Computed values

Task: estimate the GGA-PBEsol result for La6Sc2SO (Fm-3m).
Answer: density of states within about 0.4 eV of the Fermi energy 1.232 states/eV per atom, shear modulus (VRH average) 27.66 GPa, VRH-averaged elastic modulus E 71.25 GPa, Γ-point frequency of the computational cell's topmost phonon branch 343.8 cm⁻¹, ν<sub>VRH</sub> 0.288 and longitudinal wave velocity of the polycrystalline aggregate 4.085 km s⁻¹

Q: What does GGA-PBEsol give for Ti<sub>2</sub>ZrRh<sub>3</sub> (P4/mmm)?
A: The density of states within about 0.4 eV of the Fermi energy is 0.926 states/eV per atom.

Q: What does HISS give for Ag3Mn3VS8 (R-3m) (+1.5% biaxial strain in the (0001) plane)?
A: The density of states within about 0.4 eV of the Fermi energy is 0.140 states/eV per atom, the spin polarization P close to the Fermi level is 99.86 %, the largest single-site spin moment (m<sub>max</sub>) is 4.294 Bohr magnetons, the total energy per atom referenced to zero strain is 2.428 meV/atom and the direction-averaged in-plane stress σ<sub>ip</sub> (positive for tension) is 1.334 GPa.

Q: What does r²SCAN give for Heusler-type trimanganese silicide?
A: The density of states within about 0.4 eV of the Fermi energy is 0.633 states/eV per atom, the spin polarization P close to the Fermi level is -37.66 % and the largest single-site spin moment (m<sub>max</sub>) is 1.700 Bohr magnetons.
As measured, Mn3Si (Fm-3m) has an ordered moment of 0.19 μB (DO3, for Mn, A,C site).

Q: What does GGA-PBEsol give for Pt<sub>5</sub>Al<sub>7</sub> (Amm2)?
A: The density of states within about 0.4 eV of the Fermi energy is 0.338 states/eV per atom.

Task: estimate the HSE12s result for Ti<sub>3</sub>MnRh<sub>2</sub> (P4/mmm).
Answer: density of states within about 0.4 eV of the Fermi energy 0.493 states/eV per atom

Q: What does GGA-PBEsol give for the point defect Ni<sub>Si</sub> in titanium disilicide (P3<sub>2</sub>12) (1 out of 18)?
A: The density of states within about 0.4 eV of the Fermi energy is 0.556 states/eV per atom.

Task: estimate the GGA-PBEsol result for FeRh<sub>2</sub>In (P4/mmm) (FM configuration).
Answer: density of states within about 0.4 eV of the Fermi energy 0.807 states/eV per atom, spin polarization P close to the Fermi level -59.54 % and largest single-site spin moment (m<sub>max</sub>) 3.193 Bohr magnetons

Q: What does vdW-DF2 give for VAu5 (P2/m)?
A: The density of states within about 0.4 eV of the Fermi energy is 0.655 states/eV per atom and the largest single-site spin moment (m<sub>max</sub>) is 2.317 Bohr magnetons.

Q: What does HSE give for ZrTiGe (P4/nmm)?
A: The density of states within about 0.4 eV of the Fermi energy is 0.607 states/eV per atom and the Γ-point frequency of the computational cell's topmost phonon branch is 340.6 cm⁻¹.

Task: estimate the HSE result for Zr2Ta2AlC3 (P3m1).
Answer: density of states within about 0.4 eV of the Fermi energy 0.253 states/eV per atom

Q: What does HSE give for MgIn<sub>2</sub>ZnSn<sub>2</sub> (Ibam)?
A: The density of states within about 0.4 eV of the Fermi energy is 0.323 states/eV per atom.

Q: What does TM give for Sc<sub>3</sub>TiNi<sub>2</sub> (P4/mmm)?
A: The density of states within about 0.4 eV of the Fermi energy is 1.013 states/eV per atom.

Task: estimate the mBEEF result for Y<sub>6</sub>AsP<sub>4</sub>Bi (C2/m) (uniaxial [001] strain of +0.8%).
Answer: density of states within about 0.4 eV of the Fermi energy 0.095 states/eV per atom

Q: What does HSE give for Rh<sub>6</sub>CuNiAl<sub>4</sub> (I4/mmm)?
A: The density of states within about 0.4 eV of the Fermi energy is 0.279 states/eV per atom, the spin polarization P close to the Fermi level is -7.53 % and the largest single-site spin moment (m<sub>max</sub>) is 1.397 Bohr magnetons.

Q: What does SCAN+rVV10 give for AISe (Pmn2<sub>1</sub>)?
A: The density of states within about 0.4 eV of the Fermi energy is 0.072 states/eV per atom.

Q: What does r²SCAN give for the point defect Sc<sub>Ga</sub><sup>0</sup> (next to 5 Ga, 5 Ni and 2 Sc) in ScNi<sub>5</sub>Ga<sub>7</sub> (C2) (26-atom host supercell)?
A: The density of states within about 0.4 eV of the Fermi energy is 0.480 states/eV per atom.

Q: What does r²SCAN give for Pd<sub>9</sub>Au<sub>2</sub>Ag (P4/mmm)?
A: The density of states within about 0.4 eV of the Fermi energy is 1.145 states/eV per atom.

Q: What does OFR2 give for the point defect Y<sub>Zr</sub> in zirconium boride (P-3m1) (1 out of 18)?
A: The density of states within about 0.4 eV of the Fermi energy is 0.081 states/eV per atom.

Q: What does LDA give for ZrSnSe<sub>2</sub>Te<sub>2</sub> (C2/m)?
A: The density of states within about 0.4 eV of the Fermi energy is 0.234 states/eV per atom.

Q: What does GGA-PBEsol give for ScCu<sub>7</sub>O<sub>12</sub> (Im-3) (+3% biaxial strain parallel to (110))?
A: The density of states within about 0.4 eV of the Fermi energy is 0.471 states/eV per atom, the total energy per atom referenced to zero strain is 13.40 meV/atom and the direction-averaged in-plane stress σ<sub>ip</sub> (positive for tension) is 7.903 GPa.

Q: What does TM give for ZrCrV<sub>4</sub>C<sub>2</sub> (Amm2) (1/1 SL)?
A: The density of states within about 0.4 eV of the Fermi energy is 0.725 states/eV per atom.

Task: estimate the r²SCAN result for W<sub>2</sub>Co<sub>3</sub>NiSi<sub>6</sub> (R3m).
Answer: density of states within about 0.4 eV of the Fermi energy 0.453 states/eV per atom

Q: What does r²SCAN give for Fe<sub>6</sub>Ga<sub>3</sub>AlV<sub>2</sub> (Immm) (remark: doubtful)?
A: The density of states within about 0.4 eV of the Fermi energy is 0.729 states/eV per atom, the spin polarization P close to the Fermi level is -17.93 %, the shear modulus (VRH average) is 69.93 GPa, the VRH-averaged elastic modulus E is 172.7 GPa, the Γ-point frequency of the computational cell's topmost phonon branch is 357.6 cm⁻¹ and the largest single-site spin moment (m<sub>max</sub>) is 2.222 Bohr magnetons.